{"formula": "InGaAl3P5", "sg": "Imm2, orthorhombic", "xc": "r2SCAN+D4", "calculated band-gap energy [eV]": 1.85}
{"formula": "InGaThBr6", "sg": "P-31c", "xc": "HSE06", "calculated band-gap energy [eV]": 3.48}
{"formula": "K3Cr(AsO4)2", "sg": "P-3m1, trigonal", "xc": "HSE06", "calculated band-gap energy [eV]": 4.27}
{"formula": "Zr3Ag2Zn4", "sg": "P-3m1, trigonal", "xc": "r2SCAN", "calculated band-gap energy [eV]": 0.00}
{"formula": "LaNpO5", "sg": "C2/c, monoclinic", "xc": "r2SCAN", "calculated band-gap energy [eV]": 1.41}
{"formula": "ordered SnTe0.75S0.25", "sg": "P2/c, monoclinic", "xc": "r2SCAN+rVV10", "calculated band-gap energy [eV]": 0.00}
{"formula": "CsMn2SbCl8", "sg": "R32, rhombohedral", "xc": "HSE06", "calculated band-gap energy [eV]": 3.73}
{"formula": "ScSBr", "sg": "R3m", "xc": "HSE06+D3", "calculated band-gap energy [eV]": 3.40}
{"formula": "C12H4F4I2N2", "sg": "P-1, triclinic", "xc": "HSE06", "calculated band-gap energy [eV]": 3.21}
{"formula": "Hf3ZnGa3", "sg": "C2/m, monoclinic", "case": "(001) slab, 12.3-Å-thick slab", "xc": "HSE06", "calculated band-gap energy [eV]": 0.00}
{"formula": "monoclinic Y2O3", "xc": "evGW0@PBEsol", "calculated band-gap energy [eV]": 5.95, "lab value": "Y2O3 (Ia-3): band gap = 5.5 eV"}
{"formula": "GdCoPb5", "sg": "P4/mmm", "case": "+2% biaxial strain in the (001) plane", "xc": "HISS", "calculated band-gap energy [eV]": 0.00}
{"formula": "NbNi3", "sg": "Pm-3n, cubic", "xc": "HSE06", "calculated band-gap energy [eV]": 0.00}
{"formula": "NbAtCl3", "sg": "Immm, orthorhombic", "xc": "HSE06", "calculated band-gap energy [eV]": 1.95}
{"formula": "thortveitite-type In2Si2O7", "xc": "DD-RSH-CAM", "calculated band-gap energy [eV]": 6.58}
{"formula": "CsYTl2I6", "sg": "R3, rhombohedral", "xc": "evGW0@r2SCAN", "calculated band-gap energy [eV]": 5.06}
{"formula": "Zn3O(SO4)2", "sg": "P21/m, monoclinic", "xc": "GW (G0W0@r2SCAN)", "calculated band-gap energy [eV]": 6.84}
{"formula": "Sn2GeN", "sg": "P63/mmc", "xc": "LDA", "calculated band-gap energy [eV]": 0.00}
{"formula": "TaTi3C2Si2", "sg": "Pmm2, orthorhombic", "case": "at 9 GPa", "xc": "r2SCAN", "calculated band-gap energy [eV]": 0.00}
{"formula": "Ni5PbGe", "sg": "P4/mmm, tetragonal", "xc": "HSE06", "calculated band-gap energy [eV]": 0.00}
{"formula": "Sr3ZnO4", "sg": "Cmmm, orthorhombic", "xc": "HSE06", "calculated band-gap energy [eV]": 3.46}
{"formula": "ordered Cu3Si0.5Ge0.5", "sg": "P21/m, monoclinic", "case": "superlattice with 2/2 periodicity", "xc": "SG4", "calculated band-gap energy [eV]": 0.00}
{"formula": "Au8ZnIn2", "sg": "Immm, orthorhombic", "xc": "r2SCAN", "calculated band-gap energy [eV]": 0.00}
{"formula": "Sr2SiF8", "sg": "C2/m", "case": "+3% uniaxial strain along [001], other dimensions held", "xc": "r2SCANh", "calculated band-gap energy [eV]": 8.50}